The (110) surface of InGeSbO6 (P42nm) (ending in 2 O over O, from the bulk band edges) was studied in DFT-HSE06, where its surface EA equals 6.3 eV. a Cs2Al2Si3O10(010) slab (Fdd2, orthorhombic) (terminated by AlO over O, from the bulk band edges) was studied in DFT-HSE06, where its surface EA equals 1.4 eV. a Na2UTe2O10(100) slab (C2/m, monoclinic) (terminated by Na over O, from the bulk band edges) was studied in DFT-r2SCAN, where its surface EA equals 3.1 eV. The (010) surface of RbEr2Cu3S5 (Cmcm) (ending in RbS2 over 2 Cu, from the bulk band edges) was studied in DFT-HSE06 (remark: 4f levels left out), where its surface EA equals 2.4 eV.